{"compound": "PbYAgF6", "space_group": "P-31c", "method": "r2SCAN shifted to the HSE06 gap + spin-orbit coupling", "optical absorption edge at 1 μm⁻¹ (direct transitions only) [eV]": 5.24, "calculated absorption onset energy minus bandgap [eV]": 0.37, "optical absorption edge at 10 μm⁻¹ (direct transitions only) [eV]": 5.51, "direct absorption coefficient at 589 nm [per μm]": 0.00, "photovoltaic efficiency limit of a 0.5 μm film from direct optical transitions [%]": 0.0}